Calculated properties

r2SCAN predicts that Ag2MgP2S6 (C2/c) has an Ag 4d electron count per atom (filled states) of 9.8, a DOS-weighted average of E − E<sub>VBM</sub> over occupied Ag 4d states of -2.82 eV, a P 3p electron count per atom (filled states) of 2.9, a S 3p electron count per atom (filled states) of 4.7 and a DOS-weighted average of E − E<sub>VBM</sub> over occupied S 3p states of -2.59 eV.

r2SCAN gives In1 Pt1 Ti4 (C2/m, #12) an In 5p electron count per atom (filled states) of 2.7 and a band center ε_5p − E<sub>F</sub> of occupied In states of -2.82 eV.

r2SCAN predicts that La3 Rh4 Zn7 (C2/m, #12) has a Zn 3d electron count per atom (filled states) of 10 and a band center ε_3d − E<sub>F</sub> of occupied Zn states of -7.38 eV.

r2SCAN gives Cu4 Ni1 Sn1 (Pmmn, #59) a Sn 5p electron count per atom (filled states) of 3.3 and a band center ε_5p − E<sub>F</sub> of occupied Sn states of -4.41 eV.

r2SCAN predicts that KAgSO4 (P31c) has an O 2p electron count per atom (filled states) of 4.9 and a DOS-weighted average of E − E<sub>VBM</sub> over occupied O 2p states of -3.51 eV.

r2SCAN gives Au2 Ga1 La2 (P4/mbm, #127) a La 5d electron count per atom (filled states) of 2.2, a band center ε_5d − E<sub>F</sub> of occupied La states of -2.57 eV, a La 4f electron count per atom (filled states) of 0.2, a band center ε_4f − E<sub>F</sub> of occupied La states of -2.17 eV, an Au 5d electron count per atom (filled states) of 9.5 and a band center ε_5d − E<sub>F</sub> of occupied Au states of -5.15 eV.

r2SCAN predicts that Co1 Pt5 Rh6 (Immm, #71) has a Co 3d electron count per atom (filled states) of 7.5, a band center ε_3d − E<sub>F</sub> of occupied Co states of -3.04 eV, a Rh 4d electron count per atom (filled states) of 8.2, a band center ε_4d − E<sub>F</sub> of occupied Rh states of -2.84 eV, a Pt 5d electron count per atom (filled states) of 8.9 and a band center ε_5d − E<sub>F</sub> of occupied Pt states of -3.83 eV.

r2SCAN predicts that Pb4 Pu5 (P6<sub>3</sub>/mcm, #193) has a Pb 6p electron count per atom (filled states) of 2.4 and a band center ε_6p − E<sub>F</sub> of occupied Pb states of -1.93 eV.

r2SCAN+rVV10 predicts that V5Te8 (P-3m1) has a V 3d electron count per atom (filled states) of 3.9, a band center ε_3d − E<sub>F</sub> of occupied V states of -1.66 eV, a Te 5s electron count per atom (filled states) of 1.8, a band center ε_5s − E<sub>F</sub> of occupied Te states of -11.30 eV, a Te 5p electron count per atom (filled states) of 4.4 and a band center ε_5p − E<sub>F</sub> of occupied Te states of -2.95 eV.

r2SCAN+U+rVV10 gives Br2 I1 Mn1 Rb1 (P2<sub>1</sub>/m, #11) a Br 4p electron count per atom (filled states) of 5.6 and a DOS-weighted average of E − E<sub>VBM</sub> over occupied Br 4p states of -1.72 eV.

r2SCAN predicts that Ag1 Cd2 O8 P2 (P-1, #2) has an O 2p electron count per atom (filled states) of 5.1 and a DOS-weighted average of E − E<sub>VBM</sub> over occupied O 2p states of -3.51 eV.

r2SCAN+rVV10 predicts that RbTlSr2I6 (R3) has a Rb 4p electron count per atom (filled states) of 6.0, a DOS-weighted average of E − E<sub>VBM</sub> over occupied Rb 4p states of -9.83 eV, a Tl 6s electron count per atom (filled states) of 2.0, a DOS-weighted average of E − E<sub>VBM</sub> over occupied Tl 6s states of -3.62 eV, a Tl 6p electron count per atom (filled states) of 0.9 and an I 5p electron count per atom (filled states) of 5.7.

r2SCAN+rVV10 gives Ag3 Ba2 Bi4 Sn1 (P-4m2, #115) a Sn 5p electron count per atom (filled states) of 2.7, a Bi 6s electron count per atom (filled states) of 1.8, a band center ε_6s − E<sub>F</sub> of occupied Bi states of -11.13 eV, a Bi 6p electron count per atom (filled states) of 3.9 and a band center ε_6p − E<sub>F</sub> of occupied Bi states of -2.68 eV.

r2SCAN+rVV10 predicts that Hf2TaSe6 (C2/m) has a Hf 5d electron count per atom (filled states) of 2.8, a Ta 5d electron count per atom (filled states) of 3.7, a Se 4p electron count per atom (filled states) of 4.4 and a band center ε_4p − E<sub>F</sub> of occupied Se states of -3.49 eV.

r2SCAN predicts that delafossite CuScO2 (R-3m) has a Cu 3d electron count per atom (filled states) of 9.6, a DOS-weighted average of E − E<sub>VBM</sub> over occupied Cu 3d states of -1.26 eV, a Sc 3d electron count per atom (filled states) of 1.2, a DOS-weighted average of E − E<sub>VBM</sub> over occupied Sc 3d states of -4.35 eV, an O 2p electron count per atom (filled states) of 5.1 and a DOS-weighted average of E − E<sub>VBM</sub> over occupied O 2p states of -4.22 eV.

r2SCAN gives Ru3 Ta5 (Cmmm, #65) a Ta 5d electron count per atom (filled states) of 3.9, a band center ε_5d − E<sub>F</sub> of occupied Ta states of -3.10 eV, a Ru 4d electron count per atom (filled states) of 7.3 and a band center ε_4d − E<sub>F</sub> of occupied Ru states of -3.61 eV.

r2SCAN gives Ga1 Ir1 Ni1 Ti1 (F-43m, #216) a Ti 3d electron count per atom (filled states) of 2.9, a DOS-weighted average of E − E<sub>VBM</sub> over occupied Ti 3d states of -2.85 eV, a Ni 3d electron count per atom (filled states) of 8.8, a DOS-weighted average of E − E<sub>VBM</sub> over occupied Ni 3d states of -2.62 eV, an Ir 5d electron count per atom (filled states) of 8.0 and a DOS-weighted average of E − E<sub>VBM</sub> over occupied Ir 5d states of -3.61 eV.

r2SCAN predicts that V3Ru4Ge (Pmmm) has a V 3d electron count per atom (filled states) of 3.8, a band center ε_3d − E<sub>F</sub> of occupied V states of -2.75 eV, a Ru 4d electron count per atom (filled states) of 7.4, a band center ε_4d − E<sub>F</sub> of occupied Ru states of -3.50 eV, a Ge 4s electron count per atom (filled states) of 1.3 and a band center ε_4s − E<sub>F</sub> of occupied Ge states of -10.49 eV.

r2SCAN+rVV10 gives C34H42Cl2N2 (P-1) a Cl 3p electron count per atom (filled states) of 5.1 and a DOS-weighted average of E − E<sub>VBM</sub> over occupied Cl 3p states of -3.50 eV.

r2SCAN gives Lu7 Te1 (Cmcm, #63) a Lu 5d electron count per atom (filled states) of 2.1, a band center ε_5d − E<sub>F</sub> of occupied Lu states of -1.28 eV, a Lu 4f electron count per atom (filled states) of 14, a band center ε_4f − E<sub>F</sub> of occupied Lu states of -5.07 eV, a Te 5s electron count per atom (filled states) of 1.6 and a band center ε_5s − E<sub>F</sub> of occupied Te states of -12.64 eV.

r2SCAN+rVV10 predicts that Cl5 Mg1 Tl3 (I4/mcm, #140) has a Tl 6s electron count per atom (filled states) of 1.9, a DOS-weighted average of E − E<sub>VBM</sub> over occupied Tl 6s states of -3.30 eV, a Tl 6p electron count per atom (filled states) of 0.8, a Cl 3p electron count per atom (filled states) of 5.6 and a DOS-weighted average of E − E<sub>VBM</sub> over occupied Cl 3p states of -2.19 eV.

r2SCAN predicts that C1 N1 S1 Sc3 (P-3m1, #164) has a S 3p electron count per atom (filled states) of 4.8 and a band center ε_3p − E<sub>F</sub> of occupied S states of -3.97 eV.

r2SCAN+rVV10 predicts that CaBi2Se4 (Cmcm) has a Bi 6s electron count per atom (filled states) of 2.0, a DOS-weighted average of E − E<sub>VBM</sub> over occupied Bi 6s states of -10.27 eV, a Bi 6p electron count per atom (filled states) of 2.3, a Se 4p electron count per atom (filled states) of 4.8 and a DOS-weighted average of E − E<sub>VBM</sub> over occupied Se 4p states of -2.09 eV.

r2SCAN gives Pt3 Si2 Y1 (C2/m, #12) an Y 4d electron count per atom (filled states) of 2.1, a band center ε_4d − E<sub>F</sub> of occupied Y states of -3.26 eV, a Pt 5d electron count per atom (filled states) of 9.0, a band center ε_5d − E<sub>F</sub> of occupied Pt states of -4.29 eV, a Si 3p electron count per atom (filled states) of 2.9 and a band center ε_3p − E<sub>F</sub> of occupied Si states of -4.58 eV.

r2SCAN predicts that Ta2NiPd9 (P4/mmm) has a Ta 5d electron count per atom (filled states) of 3.6, a band center ε_5d − E<sub>F</sub> of occupied Ta states of -3.81 eV, a Ni 3d electron count per atom (filled states) of 8.7, a band center ε_3d − E<sub>F</sub> of occupied Ni states of -2.14 eV, a Pd 4d electron count per atom (filled states) of 9.2 and a band center ε_4d − E<sub>F</sub> of occupied Pd states of -3.61 eV.

r2SCAN predicts that uranium arsenide (UAs) (R-3m, #166) has a U 6d electron count per atom (filled states) of 2.4, a U 5f electron count per atom (filled states) of 3.0, a band center ε_5f − E<sub>F</sub> of occupied U states of -0.55 eV, an As 4s electron count per atom (filled states) of 1.4, a band center ε_4s − E<sub>F</sub> of occupied As states of -10.59 eV and an As 4p electron count per atom (filled states) of 3.5.

r2SCAN gives F3 H1 Pb1 (P2<sub>1</sub>/m, #11) a Pb 6s electron count per atom (filled states) of 1.9, a DOS-weighted average of E − E<sub>VBM</sub> over occupied Pb 6s states of -4.26 eV, a Pb 6p electron count per atom (filled states) of 0.7, a DOS-weighted average of E − E<sub>VBM</sub> over occupied Pb 6p states of -3.31 eV, a H 1s electron count per atom (filled states) of 0.3 and a DOS-weighted average of E − E<sub>VBM</sub> over occupied H 1s states of -6.85 eV.

r2SCAN predicts that B2 K3 O6 Y1 (P-3m1, #164) has an O 2p electron count per atom (filled states) of 5.0 and a DOS-weighted average of E − E<sub>VBM</sub> over occupied O 2p states of -2.58 eV.

r2SCAN gives BaCu4SeS2 (P4/mmm) a Ba 5p electron count per atom (filled states) of 6.0, a DOS-weighted average of E − E<sub>VBM</sub> over occupied Ba 5p states of -14.26 eV, a Cu 3d electron count per atom (filled states) of 9.8, a DOS-weighted average of E − E<sub>VBM</sub> over occupied Cu 3d states of -2.55 eV, a Se 4p electron count per atom (filled states) of 5.0 and a DOS-weighted average of E − E<sub>VBM</sub> over occupied Se 4p states of -4.34 eV.

r2SCAN+U gives Ba2 O9 P2 V1 (C2/c, #15) an O 2p electron count per atom (filled states) of 5.1 and a DOS-weighted average of E − E<sub>VBM</sub> over occupied O 2p states of -3.73 eV.

r2SCAN predicts that F6 Hg1 Rb1 Zn1 (C2/m, #12) has a F 2p electron count per atom (filled states) of 5.7 and a band center ε_2p − E<sub>F</sub> of occupied F states of -2.66 eV.

r2SCAN predicts that Ba1 Ge3 O9 Rb4 (C2, #5) has a Rb 4p electron count per atom (filled states) of 6.0, a DOS-weighted average of E − E<sub>VBM</sub> over occupied Rb 4p states of -9.14 eV, a Ba 5p electron count per atom (filled states) of 5.9, a DOS-weighted average of E − E<sub>VBM</sub> over occupied Ba 5p states of -10.10 eV, a Ge 4s electron count per atom (filled states) of 0.6 and a DOS-weighted average of E − E<sub>VBM</sub> over occupied Ge 4s states of -6.59 eV.